monoclinic calcium manganese rhenium oxide Ca$_{2}$Mn$_{3}$ReO$_{16}$ (Cm) by r²SCAN+D3(BJ) => volume per atom 14.7 Å³/atom
monoclinic WP$_{4}$O$_{12}$ (C2/c) by r²SCAN+U => V$_{zz}$(W) -26.0 ×10²¹ V/m², asymmetry parameter η of the W EFG tensor 0.92
Mg3HfTi2N6 (C2/m) by r2SCAN => convex hull distance ΔE$_{hull}$ 21 meV per atom, energy of cohesion 5.71 eV/atom, crystal density 5.81 g/cm3, ΔH$_{f}$ (incl. SOC) -1.582 eV/atom
monoclinic TaHfTi$_{2}$C$_{2}$N$_{2}$ (C2/m), 2/2 SL by PET-OMAD-S (machine-learned potential) => volume per atom 10.5 Å³/atom
triclinic tungsten molybdenum nitride W$_{2}$MoN$_{3}$ (P1) by HSE06 => DOS within ~0.4 eV of E$_{F}$ 0.453 states/eV per atom
triclinic rubidium iron gold chloride RbFe$_{2}$AuCl$_{8}$ (P$\bar{1}$) by r²SCAN+U+rVV10 => average iron spin moment with its induced spin polarisation included 5 μ_B
hexagonal intermetallic La$_{5}$Bi$_{3}$ (P6$_{3}$/mcm), (0001) facet, terminated by 2 La over La$_{3}$Bi$_{3}$ by r²SCAN+rVV10 => E$_{vac}$ − E$_{F}$ 2.63 eV
orthorhombic Ag$_{2}$SiTe$_{3}$ (Cmc2$_{1}$), 300 K by r²SCAN+rVV10 => phononic part of the thermal conductivity for heat flow along the crystallographic a axis 0.54 W/m-K, κ$_{L}$ along b 0.52 W/m-K, κ$_{ph}$ ∥ c 0.54 W/m-K
tetragonal hafnium titanium copper germanide HfTiCu$_{2}$Ge$_{4}$ (P4mm), neutral vacant Ti site (Va$_{\mathrm{Ti}}$), 32-atom cell, chemical potentials of the pure elements by r2SCAN => defect formation energy 3.18 eV
monoclinic LiGeBiSe$_{3}$ (Cm) by HSE06 => volume per atom 24.3 Å³/atom
rhombohedral bismuth indium selenide BiInSe$_{3}$ (R3m) by r²SCAN+rVV10 => volume per atom 29.4 Å³/atom
orthorhombic hafnium oxide HfO$_{2}$ (Pca2$_{1}$), vacancy-Sr pair (Va$_{\mathrm{O}}$–Sr$_{\mathrm{Hf}}$) by HSE06 => association energy (positive means attraction) for E$_{F}$ = E$_{v}$ + E$_{g}$/2 1.95 eV, association energy (positive means attraction) for neutral pair from neutral constituents 7.19 eV
trigonal tantalum tungsten molybdenum phosphide Ta$_{3}$W$_{2}$Mo$_{2}$P$_{7}$ (P3m1), Mn-for-W substitution (Mn$_{\mathrm{W}}$) (site 1 of 2), 1 out of 6 by PBEsol => DOS within ~0.4 eV of E$_{F}$ 0.374 states/eV per atom
rhombohedral strontium tin fluoride SrSnF$_{6}$ (R$\bar{3}$m) by PBEsol => computed band gap E$_{g}$ 4.73 eV
orthorhombic intermetallic CaMg$_{7}$Zn$_{5}$ (Imm2) by r2SCAN => ratio of absorption cross-section to particle volume for a small sphere suspended in water at wavelengths of 400 to 700 nm 9.2 μm²/μm³, ratio of absorption cross-section to particle volume for a small sphere suspended in water at wavelengths of 700 to 1350 nm 2.4 μm²/μm³
cubic CuBr(110) on top of tetragonal AlInAs$_{2}$(100) [zincblende (110)] by r²SCAN+rVV10 (remark: not checked against measurements) => valence band offset ΔE$_{v}$ (positive if lower in the substrate) 0.15 eV, conduction band offset ΔE$_{c}$ (positive if lower in the substrate) -0.11 eV
film of tetragonal Ti$_{3}$Ge(110) on fcc Cu(110) by r²SCAN+rVV10 => work of interfacial separation 3.15 J/m², smallest cross-interface atomic separation 2.44 Å, ΔΦ (film relative to the substrate) -0.850 eV
orthorhombic strontium bismuth iron oxide Sr$_{2}$BiFeO$_{5}$ (Cmc2$_{1}$) by r²SCAN+U => convex hull distance ΔE$_{hull}$ 78 meV per atom, crystal density 6.12 g/cm3, ΔH$_{f}$ (incl. SOC) -2.189 eV/atom
Te2Se (R3m) by r²SCAN + spin-orbit coupling (remark: The undoped crystal's own electrons and holes change the coefficient by 10 μV/K or more up to 10¹⁹ per cm³ at 600 K and up to 10²⁰ at 900 K, and the second set's often at heavier doping and lower temperature too. Those values, of which some even have their sign reversed, hang on the gap, and on giving electrons and holes the same relaxation time. r2SCAN usually makes a gap too narrow. HSE06 gives these bands a gap of 0.41 eV) => intrinsic conductivity per unit relaxation time (σ/τ) at T = 300 K 0.0045 ×10¹⁸ per Ω m s, intrinsic conductivity per unit relaxation time (σ/τ) at T = 600 K 0.34 ×10¹⁸ per Ω m s, intrinsic conductivity per unit relaxation time (σ/τ) at T = 900 K 2.1 ×10¹⁸ per Ω m s
L10 MnIr (P4/mmm), dilute Sr solute by r2SCAN (remark: it replaces Mn; with a chemical potential of -0.91 eV for the replaced atom) => heat of solution ΔH$_{sol}$ from the pure element 3.86 eV
cubic intermetallic HoAuSn (F$\bar{4}$3m), mobile electrons by HSE06 => Seebeck coefficient S at T = 300 K and doping concentration 1e+18 cm⁻³ -302 μV K⁻¹, Seebeck coefficient S at T = 300 K and doping concentration 1e+19 cm⁻³ -315 μV K⁻¹, Seebeck coefficient S at T = 300 K and doping concentration 1e+20 cm⁻³ -135 μV K⁻¹, Seebeck coefficient S at T = 300 K and doping concentration 1e+21 cm⁻³ -30 μV K⁻¹
tetragonal intermetallic Ca$_{2}$MgPt$_{4}$Ga$_{3}$ (P$\bar{4}$m2) by r2SCAN => shortest Pt–Ga distance 2.49 Å, shortest Mg–Pt distance 2.61 Å, shortest Ca–Pt distance 3.15 Å
tetragonal ThNBr (P4/nmm), Nb-for-Th substitution (Nb$_{\mathrm{Th}}$) by r²SCAN+rVV10 with HSE06 band edges => emission FWHM at 300 K for hole capture in charge state 0 0.43 eV
monoclinic intermetallic La$_{3}$Al$_{2}$Sn$_{4}$ (C2/m) by r2SCAN => ⟨V$_{Bader}$⟩(La) 25.5 Å^3, ⟨V$_{Bader}$⟩(Al) 18.8 Å^3, ⟨V$_{Bader}$⟩(Sn) 35.3 Å^3